cubic SrCl2; r²SCAN+rVV10; net moment per formula unit 0.00 μB